DFT results

We ran r2SCAN+rVV10 on C10H8Br2N2Pb (space group C2/c, no. 15) and found that its stiffness matrix element C44 is 1.5 GPa, its stiffness matrix element C55 is 7.8 GPa, its stiffness matrix element C66 is 1.3 GPa, its stiffness matrix element C15 is 2.6 GPa, its stiffness matrix element C25 is 1.7 GPa and its stiffness matrix element C35 is 5.1 GPa. We ran PBEsol on Ca2AgCuS2F2 (space group P-4m2, no. 115) and found that its Im(ñ) at 193 nm is 1.309.